{"compound": "Ca2ZnSi2O7", "space_group": "P-42_1m, no. 113", "system": "element: O, face: (0 0 1)", "method": "DFT (r2SCAN)", "surface oxygen vacancy formation energy [eV]": 5.14}